Q: What does PBEsol with the coupling to phonons give for Sr₂CaSn₂N₂ (P2₁/m, No. 11)?
A: The Sommerfeld constant γ is 3.58 mJ/(mol K²).

Q: What does PBEsol with the coupling to phonons give for orthorhombic Ni₃Sb?
A: The Sommerfeld constant γ is 8.32 mJ/(mol K²).

Task: estimate the PBEsol with the coupling to phonons result for Ti5ON4 (I4/m).
Answer: Sommerfeld constant γ 13.57 mJ/(mol K²)